Within DFT-r2SCAN, RbAu₂PS₄ (I222) is found to have a r2SCAN Eg w/o SOC of 1.75 eV.
Within DFT-r2SCAN, ZnSnTeO6 (P321) is found to have a r2SCAN Eg w/o SOC of 2.29 eV.
Within DFT-r2SCAN, CsCdScSe₃ (P2₁/m) is found to have a r2SCAN Eg w/o SOC of 2.09 eV.
(NH₄)₂S (Fm3̄m) was studied in DFT-r2SCAN, where its r2SCAN Eg w/o SOC equals 3.81 eV.